Simulation summary

C₁₀H₈N₈ (P1̄) by r2SCAN+rVV10 → ΔHf 0.11 eV atom⁻¹
HfS₃ (Cmcm), point defect V_S, on the 8g position, fractional coordinates 0.2, 0.91, 0.25 by DD-RSH-CAM → E(0/-2) - E_VBM 2.02 eV, E_CBM - E(0/-2) 0.08 eV
melt-quenched amorphous silicon tellurium oxide (Te/(Si+Te) = 0.5) by r2SCAN+rVV10 (remark: a learned potential made the glass; this method failed its lab check; its conductivities tend to be low) → κAF at 600 K 0.688 W m-1 K-1
Fr3RbSe2 (P-4m2) by r2SCAN+rVV10 → EFG tensor eigenvalue Vzz for Rb 0.58 ×10²¹ V/m², electric field gradient asymmetry η at the rubidium nucleus 0.00, unsigned quadrupole coupling constant (QCC) of Rb 1.86 MHz, position of the highest-frequency peak in the rubidium NQR spectrum 0.929 MHz, EFG tensor eigenvalue Vzz for Se 2.23 ×10²¹ V/m², electric field gradient asymmetry η at the selenium nucleus 0.98
Nb₂MnIr₂NiAl₂ (P4̄m2) by PET-OMat-S (machine-learned potential) → elastic stiffness coefficient c44 78.92 GPa, isotropic Poisson ratio (VRH) 0.386, polycrystalline P-wave velocity 5.083 km s⁻¹, polycrystalline transverse sound velocity 2.189 km s⁻¹, elastic-constant Debye temperature TD 301.9 K
Sc₅CoRh₂ (Pbam) by DFT (r2SCAN) → magnetic moment per atom 0.00 μB per atom
TiMnFeAl (F-43m) by DFT (r2SCAN) → magnetisation μ0M 0.87 T, spin polarization at the Fermi level 15 %
RhPd₁₄Pt (Amm2) by DFT (r2SCAN) → magnetisation μ0M 0.39 T, spin polarization at the Fermi level -70 %
In₆GaP₇ (R3), point defect Se_P (site 3 of 3), 1-in-14 replacement by DFT-PBEsol → computed maximum gap around the Fermi energy 0.544 eV, computed energy gap between occupied and unoccupied states 0.000 eV
Pt₇Cu₅ (P4mm), point defect Ni_Pt (site 4 of 7), x_Ni = 14.3% by DFT (r2SCAN) → DOS within ~0.4 eV of EF 0.857 states/eV per atom, spin polarization near the Fermi level -14.78 %, net μ_spin per cell 1.506 μ_B, highest spin moment of any atom 0.860 μ_B
ordered LiCuHg₀.₅Zn₀.₅SnS₄(210) (P4̄) by DFT (r2SCAN) → surface energy per unit area 0.68 J/m^2
SrCa₅S₆ (C2/m), point defect V_Ca, 4g site at (0, 0.33, 0), under growth conditions most favorable to the defect by r2SCAN with HSE06 band edges → ΔHf (EF = E_VBM + Eg/2) 1.00 eV